Calculated properties

[r2SCAN+rVV10 with HSE06 band edges] tetragonal Pt2Si(112) contact to monoclinic LaTaO4(100) (remark: this method failed a lab check: a barrier's change between two metals on one substrate): electron barrier = 1.93 eV, hole barrier = 3.07 eV
[DFT (r2SCAN)] silver manganese selenide (AgMnSe2) in P-3m1, trigonal: states at the Fermi level per eV per atom of its element (Ag 4d) = 0.11, states at the Fermi level per eV per atom of its element (Mn 3d) = 0.26, states at the Fermi level per eV per atom of its element (Se 4p) = 0.46
[r2SCAN+rVV10] intermetallic IrCo2 in P-3m1, trigonal, +0.8% equibiaxial strain in (0001): magnetic moment = 0.00 μB/atom
[r2SCAN+rVV10] Bi3SbS6 in P2_1/m, monoclinic: magnetic moment = 0.00 μB/atom
[r2SCAN+U] lead cerium manganese oxide (Pb2CeMnO6) in C2/m, monoclinic: electrons per atom (filled shells, Pb 6s) = 1.8, band centre from the valence band top (filled shells, Pb 6s) = -5.96 eV, electrons per atom (filled shells, Pb 6p) = 0.9, band centre from the valence band top (filled shells, Pb 6p) = -3.14 eV, electrons per atom (filled shells, Ce 5d) = 1.5, band centre from the valence band top (filled shells, Ce 5d) = -3.84 eV
[r2SCAN+rVV10] C30H2F20O4Pt in P-1, triclinic: theoretical least direct gap with spin-orbit coupling = 1.43 eV
[DFT (r2SCAN)] Ca10(PO4)6S in P-3: bulk over shear modulus = 1.93, longitudinal sound speed = 6.94 km/s, transverse sound speed = 3.84 km/s, mean sound speed = 4.28 km/s, Debye temperature = 544 K, minimum lattice thermal conductivity = 1.5 W/(m K)
[DFT (r2SCAN)] intermetallic BaCo2Al9 in P6/mmm, hexagonal: elastic constant (C11) = 170 GPa, elastic constant (C12) = 50.9 GPa, elastic constant (C13) = 44.9 GPa, elastic constant (C33) = 183 GPa, elastic constant (C44) = 84.0 GPa
[DFT (r2SCAN)] EuNiAs2 in Cmcm: mean Bader charge (Eu) = 1.40 e, mean Bader charge (Ni) = -0.08 e, mean Bader charge (As) = -0.66 e
[DFT (r2SCAN)] Sc2MnAuC in P4/mmm: log moment slope with log volume = 0.74, hydrostatic bulk modulus = 122 GPa
[DFT (r2SCAN)] FeGa4Al in I4/mcm: mean spins with what they induce (Fe) = 1.67 μB
[hybrid DFT (HSE06)] CdSiN2 in Pna2_1, orthorhombic: theoretical band gap = 2.81 eV
[DFT (r2SCAN)] intermetallic TiV5W6 in Immm, orthorhombic: volume = 14.6 Å³/atom
[DFT (r2SCAN)] intermetallic CoPt2Pd5 in I4/mmm, tetragonal, ferromagnetic (001) sheets with alternating magnetization: magnetic moment = 0.00 μB/atom
[DFT (r2SCAN)] La4PtAg2In in R-3m: electrons per atom (filled shells, La 5d) = 2.2, band centre from the Fermi level (filled shells, La 5d) = -2.03 eV, electrons per atom (filled shells, La 4f) = 0.2, band centre from the Fermi level (filled shells, La 4f) = -1.70 eV, electrons per atom (filled shells, Pt 5d) = 8.9, band centre from the Fermi level (filled shells, Pt 5d) = -3.50 eV
[DFT (r2SCAN)] thallium cadmium neptunium oxide (Tl2CdNp3O12) in C2/m, monoclinic: magnetic moment = 0.00 μB/atom
[hybrid DFT (HSE06)] Nb2MoO8 in Cmm2, -1.2% uniaxial strain along [010]: theoretical smallest direct gap = 3.119 eV, energy relative to the unstrained cell = 2.019 meV/atom, uniaxial stress, positive in tension = -3.705 GPa
[DFT (r2SCAN)] YZr2N3 in P-3m1, spin-orbit: if heavy: phonon-limited resistivity at 300 K along the best direction in r2SCAN, with any correction for spin-orbit coupling = 17.95 μΩ cm, ratio of the highest to the lowest resistivity by direction in r2SCAN, with any correction for spin-orbit coupling = 1.17, phonon-limited resistivity at 77 K by Ziman's formula = 1.51 μΩ cm, rise of the phonon-limited resistivity with temperature at 300 K in r2SCAN, with any correction for spin-orbit coupling = 0.441 % per K, Drude lifetime of the electrons at 300 K in r2SCAN, with any correction for spin-orbit coupling = 6.7 fs, plasma energy in r2SCAN, with any correction for spin-orbit coupling = 6.20 eV
[DFT (r2SCAN)] calcium ruthenium nitride (Ca4RuN4) in P-1, triclinic: nearest neighbours (Ru–N) = 1.81 Å, nearest neighbours (Ca–N) = 2.34 Å
[hybrid DFT (HSE06)] Al5Ga3PAs7 in Pm, monoclinic, +0.8% strain applied along the [001] axis: theoretical band gap = 1.92 eV
[DFT (LDA)] lanthanum copper antimonide (La3Cu3Sb4) in I-43d, cubic: theoretical smallest direct gap = 0.332 eV
[DFT (r2SCAN)] Zn2O in Cmc21: density = 6.30 g/cm³, energy above competing phases = 38 meV/atom, cohesive energy = 2.98 eV/atom, states at Fermi level = 0.09 per eV per atom
[DFT (r2SCAN)] Pd2As2O7 in C2/m, monoclinic: bulk over shear modulus = 2.00, longitudinal sound speed = 4.40 km/s, transverse sound speed = 2.41 km/s, mean sound speed = 2.69 km/s, Debye temperature = 331 K, minimum lattice thermal conductivity = 0.88 W/(m K)
[r2SCAN with HSE06 band edges] strontium copper zinc oxide (Sr9Cu2Zn4O14) in C2/m, monoclinic, Fe substitutional on Zn, Wyck. 4i, x/a = 0.39, y/b = 0, z/c = 0.8: transition level above valence band (+1/0) = 2.63 eV, transition level below conduction band (+1/0) = 1.00 eV
[r2SCAN shifted to the HSE06 gap] silver chromium tin sulfide (AgCrSnS4) in Imma, orthorhombic: refractive index at 589 nm (along a) = 3.24, refractive index at 589 nm (along b) = 3.33, refractive index at 589 nm (along c) = 3.40
[the study of a defect (r2SCAN, against HSE06's band edges, with one trapped carrier's self-interaction removed)] francium lead oxide (Fr2PbO2) in P-1, triclinic, F substitutional on O: defect's formation energy in mid-gap, under the growth that favours it = 0.29 eV
[DFT (r2SCAN)] lithium strontium technetium hydride (LiSr2TcH6) in P-3m1, trigonal: gap slope with pressure = 55.9 meV/GPa, theoretical gap slope with log volume = -2.05 eV, theoretical least direct gap slope with log volume = -1.70 eV, hydrostatic bulk modulus = 36.7 GPa
[r2SCAN+rVV10] lanthanum bismuth telluride (LaBiTe) in Pnma, orthorhombic: elastic constant (C11) = 93.3 GPa, elastic constant (C12) = 45.1 GPa, elastic constant (C13) = 33.6 GPa, elastic constant (C22) = 97.9 GPa, elastic constant (C23) = 33.4 GPa, elastic constant (C33) = 86.1 GPa
[DFT (r2SCAN)] Ba6SrZr(BO3)6 in R-3, at 300 K: median free path (heat carriers) = 24 nm, median speed (heat carriers) = 2.3 km/s, median lifetime (heat carriers) = 8.5 ps
[r2SCAN with HSE06 band edges] strontium phosphide (SrP2) in P2_1/c, monoclinic, N substitutional on P, reduced coordinates (0.29, 0.63, 0.93), position 4e: transition level above valence band (+1/0) = 0.10 eV, transition level below conduction band (+1/0) = 1.35 eV, transition level above valence band (0/-2) = 1.42 eV, transition level below conduction band (0/-2) = 0.03 eV
[DFT (r2SCAN)] Ta3N5 in Cmcm: percent change of axes for 1 percent of volume (a) = 0.27, percent change of axes for 1 percent of volume (b) = 0.33, percent change of axes for 1 percent of volume (c) = 0.39
[DFT (r2SCAN)] beta-Li3PO4: density = 2.51 g/cm³, energy above competing phases = -151 meV/atom, cohesive energy = 5.02 eV/atom [expt.: density = 2.48 g/cm³ (lithiophosphate, X-ray)]